{"compound": "wurtz-stannite Cu2MgSiSe4", "method": "r2SCAN+SOC", "undoped Seebeck coefficient (900 K) [μV/K]": -561}
{"compound": "ordered CuIn0.5Ga0.5TeSe", "space_group": "C2, no. 5", "method": "r2SCAN+SOC", "remark": "The undoped crystal's own electrons and holes change the coefficient by 10 μV/K or more up to 10¹⁹ per cm³ at 600 K and up to 10¹⁹ at 900 K, and the second set's often at heavier doping and lower temperature too. Those values, of which some even have their sign reversed, hang on the gap, and on giving electrons and holes the same relaxation time. r2SCAN usually makes a gap too narrow. HSE06 gives these bands a gap of 0.84 eV", "undoped Seebeck coefficient (third, 300 K) [μV/K]": -368, "undoped Seebeck coefficient (third, 600 K) [μV/K]": -182, "undoped Seebeck coefficient (third, 900 K) [μV/K]": -128}
{"compound": "Ba2Cu3P4", "space_group": "Ibam, no. 72", "method": "HSE06+SOC", "undoped Seebeck coefficient (c, 300 K) [μV/K]": -4, "undoped Seebeck coefficient (c, 600 K) [μV/K]": -2, "undoped Seebeck coefficient (c, 900 K) [μV/K]": 0}
{"compound": "HoIrSi3", "space_group": "I4mm, no. 107", "method": "r2SCAN+SOC", "remark": "The undoped crystal's own electrons and holes change the coefficient by 10 μV/K or more up to 10²¹ per cm³ at 300 K, up to 10²¹ at 600 K and up to 10²¹ at 900 K, and the second set's often at heavier doping and lower temperature too. Those values hang on the overlap, and on giving electrons and holes the same relaxation time. In the DFT code and without spin-orbit coupling, HSE06 gives these bands no gap", "undoped Seebeck coefficient (300 K) [μV/K]": 2, "undoped Seebeck coefficient (600 K) [μV/K]": 3, "undoped Seebeck coefficient (900 K) [μV/K]": 4}
{"compound": "SiP", "space_group": "R-3m", "method": "HSE06+SOC", "undoped Seebeck coefficient (a, 600 K) [μV/K]": -693, "undoped Seebeck coefficient (a, 900 K) [μV/K]": -536, "undoped Seebeck coefficient (c, 600 K) [μV/K]": 496, "undoped Seebeck coefficient (c, 900 K) [μV/K]": 366}
{"compound": "niobium oxide diiodide", "space_group": "C2, no. 5", "method": "HSE06+SOC", "undoped Seebeck coefficient (best conducting, 900 K) [μV/K]": -958, "undoped Seebeck coefficient (second, 900 K) [μV/K]": -9, "undoped Seebeck coefficient (third, 900 K) [μV/K]": 784}
{"compound": "Pb2AuI7", "space_group": "P-1, no. 2", "method": "r2SCAN+SOC", "remark": "The undoped crystal's own electrons and holes change the coefficient by 10 μV/K or more up to 10¹⁸ per cm³ at 600 K and up to 10¹⁹ at 900 K, and the second set's often at heavier doping and lower temperature too. Those values, of which some even have their sign reversed, hang on the gap, and on giving electrons and holes the same relaxation time. r2SCAN usually makes a gap too narrow. HSE06 gives these bands a gap of 1.29 eV", "undoped Seebeck coefficient (600 K) [μV/K]": -437, "undoped Seebeck coefficient (900 K) [μV/K]": -308}
{"compound": "SrSe2", "space_group": "I4/mcm", "method": "r2SCAN+SOC", "remark": "The undoped crystal's own electrons and holes change the coefficient by 10 μV/K or more up to 10¹⁸ per cm³ at 900 K, and the second set's often at heavier doping and lower temperature too. Those values hang on the gap, and on giving electrons and holes the same relaxation time. r2SCAN usually makes a gap too narrow. HSE06 gives these bands a gap of 1.47 eV", "undoped Seebeck coefficient (a, 600 K) [μV/K]": -74, "undoped Seebeck coefficient (a, 900 K) [μV/K]": -66, "undoped Seebeck coefficient (c, 600 K) [μV/K]": -83, "undoped Seebeck coefficient (c, 900 K) [μV/K]": -34}
{"compound": "SrSnSe2", "space_group": "Cm, no. 8", "method": "r2SCAN+SOC", "remark": "The undoped crystal's own electrons and holes change the coefficient by 10 μV/K or more up to 10¹⁸ per cm³ at 600 K and up to 10¹⁹ at 900 K, and the second set's often at heavier doping and lower temperature too. Those values hang on the gap, and on giving electrons and holes the same relaxation time. r2SCAN usually makes a gap too narrow. HSE06 gives these bands a gap of 0.62 eV", "undoped Seebeck coefficient (third, 300 K) [μV/K]": 423, "undoped Seebeck coefficient (third, 600 K) [μV/K]": 286, "undoped Seebeck coefficient (third, 900 K) [μV/K]": 205}
{"compound": "BaPt2S3", "space_group": "P41212, no. 92", "method": "r2SCAN+SOC", "remark": "The undoped crystal's own electrons and holes change the coefficient by 10 μV/K or more up to 10¹⁸ per cm³ at 900 K, and the second set's often at heavier doping and lower temperature too. Those values hang on the gap, and on giving electrons and holes the same relaxation time. r2SCAN usually makes a gap too narrow", "undoped Seebeck coefficient (600 K) [μV/K]": -259, "undoped Seebeck coefficient (900 K) [μV/K]": -222}
{"compound": "Ba2GeAs2", "space_group": "P21/c", "method": "HSE06+SOC", "undoped Seebeck coefficient (600 K) [μV/K]": -290, "undoped Seebeck coefficient (900 K) [μV/K]": -239}
{"compound": "AgIn2SbTe2", "space_group": "Cmc21, no. 36", "method": "HSE06+SOC", "undoped Seebeck coefficient (300 K) [μV/K]": -334, "undoped Seebeck coefficient (600 K) [μV/K]": -203, "undoped Seebeck coefficient (900 K) [μV/K]": -158}